DFT results

crystal	symmetry	system	expt.	functional	C$_{V}$(298 K) from r2SCAN harmonic phonons [J/(mol K)]
NbPO$_{5}$ (niobium oxyphosphate)	C222$_{1}$, No. 20	-	-	r²SCAN, harmonic, at constant volume	111.3
Ca4Al6O13	I-43m	-	-	r²SCAN, harmonic, at constant volume	398
ScGe$_{2}$ (scandium digermanide)	Cmcm, No. 63	-	-	r²SCAN, harmonic, at constant volume	70.5
LiAlO$_{2}$ (lithium aluminate)	P-4m2, No. 115	element: Li	LiAlO2 (phase not stated): heat capacity 16.21 cal/(mol K) (298 K)	r²SCAN, harmonic, at constant volume	64.4